At the r²SCAN level, Ca₆Mg₂O [Fm3̄m, cubic] shows an E_hull of 68 meV/atom, an E_coh of 2.78 eV/atom, a DOS(E_F) of 0.87 per eV per atom, an unrenormalized Sommerfeld coefficient γ_0 of 18.36 mJ/(mol K²) and a density of 1.89 g cm⁻³.

At the r²SCAN level, HoRhSn [P6̄2m, hexagonal] (remark: 4f levels left out) shows an E_hull of 0.0 meV/atom, a DOS(E_F) of 0.54 per eV per atom, an unrenormalized Sommerfeld coefficient γ_0 of 3.84 mJ/(mol K²), a density of 10.4 g cm⁻³ and an E_form (SOC) of -0.974 eV/atom.

At the r²SCAN level, Fe₂Rh [Cmmm, orthorhombic] shows an E_hull of 0.0 meV/atom, an E_coh of 5.12 eV/atom, a DOS(E_F) of 0.22 per eV per atom, an unrenormalized Sommerfeld coefficient γ_0 of 1.56 mJ/(mol K²) and a density of 9.24 g cm⁻³.

At the r²SCAN level, Y8Zn2Ga [C2/m] shows an E_hull of 56 meV/atom, an E_coh of 3.76 eV/atom, a DOS(E_F) of 0.73 per eV per atom, an unrenormalized Sommerfeld coefficient γ_0 of 18.8 mJ/(mol K²) and a density of 5.02 g cm⁻³.